Computed values

1. Mo₂NiBaO₈ in #148, temp. 600 K: r2SCAN+U median mean free path Λ of thermal energy carriers 3.4 nm, median group velocity of heat-carrying phonons 2.1 km/s, thermal-conductivity-weighted median phonon lifetime 1.5 ps
2. TlSe-type InGaTe2 in I4/mcm: r2SCAN+rVV10 optical reflectivity R at 450 nm 51 %, optical reflectivity R at 550 nm 47 %, optical reflectivity R at 633 nm 44 %, optical reflectivity R at 650 nm 44 %
3. HgKBC₃N₃Cl in #14: r2SCAN ΔE_hull 489 meV/atom, cohesive energy 4.84 eV per atom, crystallographic density Dx 3.07 g/cm³, energy of formation including the spin-orbit interaction -0.238 eV per atom
4. Si-B-H glass (21 at.% B and 12 at.% H, balance Si, mass density 2.285 g cm⁻³): r2SCAN+rVV10 (remark: a learned potential made the glass) isochoric specific heat capacity from harmonic phonons at 100 K 0.300 J/g·K, isochoric specific heat capacity from harmonic phonons at 150 K 0.479 J/g·K, isochoric specific heat capacity from harmonic phonons at 200 K 0.623 J/g·K, isochoric specific heat capacity from harmonic phonons at 250 K 0.731 J/g·K, isochoric specific heat capacity from harmonic phonons at 300 K 0.813 J/g·K, isochoric specific heat capacity from harmonic phonons at 400 K 0.921 J/g·K
5. Rb₃BAs₂ in #15, free carriers (electrons): r2SCAN with spin–orbit coupling largest ratio of power factor to scattering time at 300 K 11 ×10¹⁰ W/(m K² s), largest ratio of power factor to scattering time at 600 K 28 ×10¹⁰ W/(m K² s), largest ratio of power factor to scattering time at 900 K 38 ×10¹⁰ W/(m K² s)
6. Ca2MgCu3 in R-3m: r2SCAN Re(ε) at 633 nm -13, ε″(633 nm) 5.4
7. β-HgS in F-43m, Pb substituting for Hg, 3.7% Pb: HSE06 largest local spin magnetic moment μ_spin 0.000 μB
8. CsLiSeO₃·2H₂O in #8: r2SCAN average volume per atom 13.3 Å3/atom
9. Ga₂AuRh₃ in #123: r2SCAN interband contribution to ε2 at 0.5 eV 38, interband contribution to ε2 at 0.75 eV 27, interband contribution to ε2 at 1 eV 25, interband contribution to ε2 at 1.25 eV 28, interband contribution to ε2 at 1.5 eV 24, interband contribution to ε2 at 2 eV 19
10. Co₅Si₂B in #140: r2SCAN with spin–orbit coupling spin part of the magnetisation 0.76 T
11. Sb₄Te₂Se in #166: r2SCAN+D4, with independent particles 248 nm k value of the film 2.24, film n at 248 nm 0.82
12. gallium(III) phosphide (GaP), S(P)-V(Ga) associate: HSE06 (remark: shallow levels aren't counted) maximum stable charge 0 e, lowest stable net charge -2 e
13. Ac2AgAu3 in Pmm2: r2SCAN optical reflectivity R at 450 nm 54 %, optical reflectivity R at 550 nm 73 %, optical reflectivity R at 633 nm 76 %, optical reflectivity R at 650 nm 76 %
14. FeRuHfSc in #216: r2SCAN ΔHf -0.35 eV per atom
15. ZnMgSe₂ in #156, point defect F(Se), on the 1b lattice site, (x, y, z) = (1/3, 2/3, 0.13): HSE06 (+/-) CTL above the VBM 2.60 eV, (+/-) CTL below the CBM 0.17 eV
16. CaMgSi in Pnma: r2SCAN ΔHf -0.50 eV per atom